Simulation summary

With PET-OMat (a learned potential that was trained on PBE), at its own relaxed structure and not DFT's, we obtain for α-quartz GeO₂ a cell volume V of 129.5 Å³ and a number of atoms in the cell of 9. Calculations on Ru₂CoPtAl₄ [Cmmm] with PBEsol yield a cell volume of 207.4 Å³ and a number of atoms in the cell of 16. Calculations on La2OSeF2 [P63/m] with r2SCAN yield a cell volume of 686.2 Å³ and a number of formula units Z of 6. Calculations on SrSn₂Se₃ [Immm] with HSE06 yield a unit cell volume of 343.8 Å³ and a number of atoms in the cell of 12. With r2SCAN, we obtain for Ta₄Pt₅Sn₄Ge [I4̄] a unit cell volume (28 atoms) of 589.4 Å³. With HSE06, we obtain for NbAgNi₄ [F4̄3m] a unit cell volume (Z = 4) of 297.2 Å³. With r2SCAN, we obtain for AgAl₅Se₈ [C2] a unit cell volume of 695.8 Å³ and a number of formula units Z of 2. Calculations on Hf2Ta3VC4 [C2] with MS-B86bl yield a unit cell volume of 265.6 Å³, a number of atoms in the cell of 20 and a volume per atom of 13.28 Å³. Calculations on CsNaIrCl6 [P312] with r2SCAN+rVV10 yield a cell volume V (9 atoms) of 289.9 Å³. With SevenNet-l3i5 (machine-learned potential), we obtain for BaSrTi2O6 [P4mm] a cell volume of 129.0 Å³, a number of atoms in the cell of 10 and a volume per atom of 12.90 Å³. With r2SCAN+rVV10, we obtain for Sr2RuC18H18Cl6 [P-3] a unit cell volume of 509.4 Å³ and a number of atoms in the cell of 45. With MACE-MPA-0 (machine-learned potential), we obtain for CdIn2GeBi4 [I-42m] a unit-cell volume (Z = 2) of 601.3 Å³ and a volume per atom of 37.58 Å³. Calculations on Sn₃PbSe₄ [Pm3̄m] with PBE yield a unit cell volume (8 atoms) of 227.6 Å³. Calculations on In₃AlSb₃As [Pmm2] with PBEsol yield a cell volume V of 250.8 Å³ and a number of formula units Z of 1. Calculations on Y₂InN₃ [Immm] with PBE yield a volume of the conventional unit cell (Z = 2) of 170.7 Å³ and a volume per atom of 14.23 Å³. With r2SCAN, we obtain for Au₃Pb [I4/mmm] a unit-cell volume (Z = 2) of 162.9 Å³. Calculations on Ti₂NbAlC₂ [P6₃mc] with PBEsol yield a cell volume V (12 atoms) of 151.8 Å³. Calculations on Li2MnPt9 [P4/mmm] with r2SCAN yield a conventional cell volume (12 atoms) of 174.1 Å³. Calculations on RbBiSbF₇ [P2₁] with r2SCAN yield a volume of the unit cell of 363.4 Å³, a number of atoms in the cell of 20 and a volume per atom of 18.17 Å³. With SCAN0, we obtain for Be6CdHgS8 [F-43m] a cell volume of 1071 Å³ and a number of formula units Z of 4. With r2SCAN, we obtain for Ga3P2As [P3m1] a volume of the unit cell of 127.9 Å³, a number of formula units Z of 1 and a volume per atom of 21.31 Å³. With r2SCAN+U, we obtain for V₂Si₄O₁₁ [P1̄] a volume of the unit cell (34 atoms) of 392.0 Å³. Calculations on alpha-PtO₂ [P3̄m1] with rVV10 yield a unit cell volume (3 atoms) of 35.80 Å³. Calculations on K₃ClI₂ [P3̄m1] with TM yield a unit cell volume (6 atoms) of 228.9 Å³.